DFT results

CeSCl (space group P21/c) / r²SCAN+rVV10 / conduction-band effective mass 18.00 m0
KPdPaS$_{3}$ (space group Cmcm, orthorhombic) / r2SCAN / energy offset between the first and second valence bands 0.00 eV